- CrH5K2 (space group P4/mmm): DFT-r2SCAN T_MFA 228 K, Curie–Weiss temperature -251 K, magnon bandwidth 37 meV, highest magnon speed 20 km/s
- Al6CoGa2 (space group P-62m), F interstitial (F_{i}): DFT-r2SCAN interstitial fluorine binding energy 3.04 eV, ΔV on adding one F atom 15.5 Å^3, M_tot(host cell + one F atom) − M_tot(host cell) 0.00 μB